Calculated properties

BiTe3 (Cmcm) was studied in r2SCAN+D4, where its total magnetic moment per formula unit equals 0.00 μB.

tetragonal Na2Yb2Bi2F (#139) was studied in r²SCAN, where its net magnetisation per formula unit equals 0.00 μB.

Within GGA-PBEsol, SrPd3Zn2 (P6/mmm) is found to have a total spin moment of 0.00 μB per formula unit.

Fe3TlGe2 (P6/mmm) was studied in rMS-RPBEl (remark: not the ground state), where its total magnetic moment per formula unit equals 5.16 μB.

monoclinic HFeO2 (#15) was studied in PW91, where its magnetic moment equals 0.00 μB per formula unit.

trigonal WVS2Se2 (#156) was studied in r2SCAN+rVV10 (remark: another spin order may be lower), where its magnetic moment equals 0.95 μB/formula unit.

Li2Sr3Al2ON4 (P21/c) was studied in r²SCAN, where its magnetic moment per formula unit equals 0.00 μB.

Within GGA-PBEsol, L12 Ni3Au (remark: another spin order may be lower) is found to have a magnetic moment of 1.60 μB per formula unit.

Within r2SCAN+U, triclinic CuFe2(PO4)3 (#2) is found to have a net magnetic moment of 0.00 μB per formula unit.

Within r2SCAN+U+rVV10, rhombohedral lead titanium oxide (#148) is found to have a net magnetisation per formula unit of 0.00 μB.

Within r²SCAN, tetragonal NaCa2ZrF8 (#123) is found to have a magnetic moment of 0.00 μB/formula unit.

Within r²SCAN, hexagonal LiRh6B4 (#187) is found to have a net magnetic moment of 0.00 μB per formula unit.

Within r²SCAN, Hf6N (P-31m) is found to have a M_tot of 0.00 μB per formula unit.

hexagonal Zn5Al (#194) was studied in r²SCAN, where its magnetic moment per formula unit equals 0.00 μB.

monoclinic MnB3 (#12) was studied in WC (remark: other calculations of this phase find no net moment), where its net moment per formula unit equals 0.92 μB.

Within r2SCAN+D4, CuInBr4 (P3m1) (remark: another spin order may be lower) is found to have a net magnetic moment of 0.61 μB per formula unit.